Simulation summary

IrAlSi6 (11-20) surface [No. 166] / r2SCAN / surface energy: 1.42 J/m2
GaAl2As3 (13-3) surface [No. 9] / r2SCAN / surface energy: 0.82 J/m2
PtCu3 [Pm-3m], (111) surface, ending in PtCu3 over PtCu3 / r2SCAN / surface energy: 1.61 J/m2
Ba4Mn2TaSbO11F (001) surface [No. 107] / r2SCAN / surface energy: 1.05 J/m2
wolframite-type indium niobate (11-1) surface, O termination above O and O / r2SCAN / surface energy: 0.99 J/m2
BaRhPd7Bi24 [R3], (01-12) surface / r²SCAN+rVV10 / surface energy: 0.70 J/m2
Hf2TiN2 (011) surface [No. 71] / r2SCAN / surface energy: 2.25 J/m2
RaSr2S3 (10-10) surface [No. 164], film thickness 11.3 Å / PBEsol / surface energy: 1.08 J/m2
Y5RuAg4 (110) surface [No. 123], film thickness 9.9 Å / PBEsol / surface energy: 1.15 J/m2
Nb11W [Immm], (001) surface, 9.8 Å film / r2SCAN / surface energy: 2.46 J/m2
Rb3SbSe4 (100) surface [No. 62] / r²SCAN+rVV10 / surface energy: 0.31 J/m2
MgAu4Al (001) surface [No. 12], a half layer of Al termination above Au / r2SCAN / surface energy: 1.08 J/m2
tetragonal trinickel phosphide (100) surface, Ni termination above P / r2SCAN / surface energy: 1.86 J/m2
As2Se2S [C2/m], (401) surface / r²SCAN+rVV10 / surface energy: 0.22 J/m2
Heusler ScNi2Ga (331) surface, non-spin-polarized / r2SCAN / surface energy: 1.68 J/m2
Fe3Ga4 (001) surface [No. 12] / r2SCAN / surface energy: 1.51 J/m2
Ta5WMo6 [Immm], (001) surface, 13.5 Å film / HISS (remark: doubtful: it includes the strain energy of another functional's geometry) / surface energy: 3.23 J/m2
In2O3 [Pbcn], (001) surface, ending in half a plane of O over O and In / r2SCAN / surface energy: 1.53 J/m2
Ba3FeTa2O9 (01-12) surface [No. 164] / r2SCAN / surface energy: 0.99 J/m2
scandium niobate (ScNbO4) [No. 12], (110) surface plane, film thickness 11.1 Å / HSE06 / surface energy: 0.70 J/m2
BaBS3 [P1], (112) surface / r2SCAN / surface energy: 0.25 J/m2
Zr5Mo (20-1) surface [No. 12], a half layer of Zr termination above Zr and Zr / r2SCAN / surface energy: 1.76 J/m2
Rh2CoSn (111) surface [No. 139] / r2SCAN / surface energy: 1.87 J/m2
LiAlTe2 [I-42d], (110) surface, 6.7 Å film / LAK (remark: doubtful: it includes the strain energy of another functional's geometry) / surface energy: 0.43 J/m2
Ru2HfSi [Fm-3m], (100) surface, ending in half a plane of Ru over HfSi / r2SCAN / surface energy: 2.70 J/m2
SrGaAsO (21-30) surface [No. 186] / r2SCAN / surface energy: 0.75 J/m2
Nb2SiC [P63/mmc], (10-12) surface / r2SCAN / surface energy: 2.40 J/m2
Rh4Zn2AlSn (001) surface [No. 123], a half layer of ZnSn termination above 2 Rh / r2SCAN / surface energy: 2.06 J/m2
Tl3S2 (100) surface [No. 11] / r²SCAN+rVV10 / surface energy: 0.28 J/m2
FeNi7 [P-6m2], (0001) surface / r2SCAN / surface energy: 2.07 J/m2
B8 aluminum arsenide (11-22) surface / r²SCAN+rVV10 / surface energy: 0.86 J/m2
NaRa4B3N6 (211) surface [No. 229] / r2SCAN (remark: may be polar) / surface energy: 0.83 J/m2